Simulation summary

| crystal | symmetry | functional | result |
|---|---|---|---|
| half-Heusler NiZnSb | - | PBEsol | cell volume V (12 atoms) 200.0 Å³ |
| LiAs3 | C2/m | LDA | volume of the conventional unit cell (Z = 2) 146.8 Å³ |
| YGaBr | P-3m1 | r2SCAN+rVV10 | unit-cell volume 154.3 Å³; number of formula units Z 2 |
| LaSrO$_2$Br | I4mm | SevenNet-l3i5+D3(BJ) (machine-learned potential) | cell volume V 224.3 Å³; number of atoms in the cell 10 |
| Ti$_3$S$_2$Se$_2$Te$_2$ | P3m1 | r2SCAN+D3(BJ) | volume of the conventional unit cell 204.3 Å³; number of formula units Z 1 |
| In$_2$TeS | Fmmm | PBEsol | volume of the conventional unit cell 897.8 Å³; number of formula units Z 8 |
| YSeS | Cmcm | r2SCAN+rVV10 | conventional cell volume (12 atoms) 275.5 Å³; volume per atom 22.96 Å³ |
| Li$_2$CdSiSe$_4$ | I$\bar{4}$2m | PET-OMAD-S (machine-learned potential) | volume of the unit cell (16 atoms) 374.6 Å³ |